Simulation summary

Hf2ZrN4 (Fd-3m); the study of doping limits (r²SCAN, against HSE06's band edges); p-type Fermi level limit above E_v: 0.67 eV; n-type pinning energy below the CBM: -0.94 eV
Ta3Mo8 (C2/m); r²SCAN; resistivity × MFP, worst axis: 10.0 ×10⁻¹⁶ Ω m²
Fe2(SeO3)3 (P63/m); r²SCANh; computed lowest direct bandgap: 3.26 eV
CsTl2BrF2 (P21/m); HSE; computed lowest direct bandgap: 4.26 eV; computed E_g^SOC: 3.89 eV; computed E_g^dir (with SOC): 4.09 eV
Ga6AlN7 (I-4m2); GFN1-xTB (tight binding); lowest zone-center optical phonon frequency (negative if imaginary): 66.72 1/cm
ScNiAs (F-43m); r²SCAN; G-modulus: 75.5 GPa; Young's modulus of elasticity: 189 GPa; Poisson's ratio (μ): 0.25; mass density: 6.10 g/cc; K: 127 GPa; A^U: 0.01
Co2Te3 (C2/m); r²SCAN+rVV10; G-modulus: 26 GPa; Young's modulus of elasticity: 69 GPa
K2BaCr2O8 (R-3m); r²SCAN; average vibrational frequency of the potassium atoms: 125 1/cm; average vibrational frequency of the barium atoms: 81 1/cm; average vibrational frequency of the chromium atoms: 449 1/cm; average vibrational frequency of the oxygen atoms: 423 1/cm